Simulation summary

(NH4)2CdNi(SCN)6 (space group P2_1/c, no. 14) was studied in r²SCAN+rVV10, where its hole mass (at 8° from the normal to the ab plane) equals 1.7 m_e, its hole mass (at 8° from a) equals 3.8 m_e and its hole mass (along b) equals 5.9 m_e.

Within r2SCAN, the lanthanum holmium sulfide LaHo3S6 (space group P2_1/m, no. 11) is found to have a hole mass (at 4° from [10−1]) of 0.33 m_e, a hole mass (along b) of 1.2 m_e and a hole mass (at 5° from [101]) of 1.7 m_e.

chalcopyrite copper aluminum ditelluride was studied in r²SCAN+rVV10, where its hole mass (in the ab plane) equals 0.58 m_e and its hole mass (along c) equals 0.53 m_e.

C15H13F2NO4 (space group P-1, no. 2) was studied in r²SCAN+rVV10, where its hole mass (along b) equals 2.5 m_e.

the copper nickel fluoride CuNiF4 (space group Cmmm, no. 65) was studied in r²SCAN+U, where its hole mass (along c) equals 2.0 m_e and its hole mass (along b) equals 7.8 m_e.

Within r2SCAN, GdAl3(BO3)4 (space group C2) is found to have a hole mass (along b) of 15 m_e.

Within r2SCAN, the lithium iridium fluoride LiIrF5 (space group C2/c, no. 15) is found to have a hole mass (along c) of 1.8 m_e.

Within r²SCAN+rVV10, Sb2TeBr (space group R-3m, no. 166) is found to have a hole mass (in the ab plane) of 0.60 m_e and a hole mass (along c) of 0.47 m_e.

Within r²SCAN+rVV10, Mg(CH2N5)2·4H2O (space group P-1, no. 2) is found to have a hole mass (at 6° from c) of 2.4 m_e and a hole mass (at 28° from a) of 16 m_e.

Within r2SCAN, SrHf(BO3)2 (space group R-3, no. 148) is found to have a hole mass (in the ab plane) of 1.8 m_e and a hole mass (along c) of 4.2 m_e.

SrSbS3 (space group C2/m) was studied in r²SCAN+rVV10, where its hole mass (along b) equals 0.075 m_e, its hole mass (at 2° from a) equals 0.69 m_e and its hole mass (at 2° from the normal to the ab plane) equals 3.1 m_e.

Within r²SCAN+U, CsBa2Mn2F11 (space group I4/mmm) is found to have a hole mass (in the ab plane) of 12 m_e.

Within r²SCAN+rVV10, C7H7NO6Sr (space group P-1) is found to have a hole mass (at 15° from c) of 2.7 m_e, a hole mass (at 18° from b) of 5.0 m_e and a hole mass (at 7° from the normal to the bc plane) of 35 m_e.

Within r²SCAN+rVV10, SnHPO4 (tin(II) hydrogen phosphate) (space group P2_1/c, no. 14) is found to have a hole mass (along b) of 0.95 m_e, a hole mass (at 7° from the normal to the ab plane) of 0.98 m_e and a hole mass (at 7° from a) of 4.7 m_e.

Within r²SCAN+U, the lanthanum manganese gallium oxide LaMnGaO5 (space group Pbam, no. 55) is found to have a hole mass (along b) of 1.7 m_e, a hole mass (along c) of 3.3 m_e and a hole mass (along a) of 9.6 m_e.

YVSbO6 (space group Cc) was studied in r²SCAN+U, where its hole mass (at 8° from a) equals 8.7 m_e, its hole mass (along b) equals 16 m_e and its hole mass (at 8° from the normal to the ab plane) equals 36 m_e.

C17H17BrO5 (space group P2_1, no. 4) was studied in r²SCAN+rVV10, where its hole mass (at 2° from c) equals 25 m_e and its hole mass (along b) equals 30 m_e.

the cesium magnesium manganese bromide Cs2MgMnBr6 (space group R-3m, no. 166) was studied in r²SCAN+U+rVV10, where its hole mass (in the ab plane) equals 1.8 m_e.

Within r²SCAN+rVV10, the cesium potassium gallium bromide CsK2GaBr4 (space group Cmcm, no. 63) is found to have a hole mass (along a) of 0.94 m_e.

ZnFeP2O7 (space group P2_1/c, no. 14) was studied in r²SCAN+U, where its hole mass (along a) equals 37 m_e.

Within r²SCAN+rVV10, KTlSiS3 (space group C2/m) is found to have a hole mass (along b) of 0.46 m_e, a hole mass (at 6° from [10−1]) of 2.3 m_e and a hole mass (at 15° from [101]) of 2.8 m_e.

the sodium scandium rhodium oxide Na4ScRh3O8 (space group R-3m, no. 166) was studied in r2SCAN, where its hole mass (in the ab plane) equals 7.4 m_e and its hole mass (along c) equals 4.2 m_e.

Within r²SCAN+rVV10, the lanthanum silver telluride LaAgTe2 (space group P2_1/c, no. 14) is found to have a hole mass (at 7° from [10−1]) of 0.38 m_e, a hole mass (along b) of 1.0 m_e and a hole mass (at 11° from [101]) of 1.7 m_e.

FrAuS (space group Cmcm) was studied in r²SCAN+rVV10, where its hole mass (along c) equals 0.64 m_e, its hole mass (along a) equals 0.96 m_e and its hole mass (along b) equals 5.9 m_e.

Within r2SCAN, BaSrHfZrO6 (space group P21) is found to have a hole mass (at 3° from c) of 2.9 m_e, a hole mass (along b) of 3.0 m_e and a hole mass (at 3° from the normal to the bc plane) of 3.0 m_e.

angelellite (Fe4O3(AsO4)2) (space group P-1) was studied in r²SCAN+U, where its hole mass (at 13° from b) equals 3.6 m_e, its hole mass (at 21° from the normal to the bc plane) equals 6.8 m_e and its hole mass (at 25° from c) equals 8.9 m_e.

C19H24N4O2 (space group P1, no. 1) was studied in r²SCAN+rVV10, where its hole mass (at 2° from c) equals 2.5 m_e, its hole mass (at 5° from a) equals 11 m_e and its hole mass (at 3° from the normal to the ac plane) equals 22 m_e.

Within r2SCAN, the potassium strontium iridium hydride KSr2IrH8 (space group P-3m1, no. 164) is found to have a hole mass (in the ab plane) of 0.49 m_e and a hole mass (along c) of 1.1 m_e.

Within r2SCAN, CaB2TeO6 (space group R-3) is found to have a hole mass (in the ab plane) of 3.8 m_e and a hole mass (along c) of 4.1 m_e.

CsNaHfBr6 (space group P-31c) was studied in r²SCAN+rVV10, where its hole mass (in the ab plane) equals 16 m_e and its hole mass (along c) equals 41 m_e.

the silver vanadium fluoride AgVF6 (space group R-3, no. 148) was studied in r2SCAN, where its hole mass (in the ab plane) equals 3.5 m_e and its hole mass (along c) equals 4.1 m_e.

Within r2SCAN, Bi2ZnO4 (space group C2/m) is found to have a hole mass (along b) of 0.89 m_e, a hole mass (at 2° from [10−1]) of 0.96 m_e and a hole mass (at 25° from [101]) of 1.9 m_e.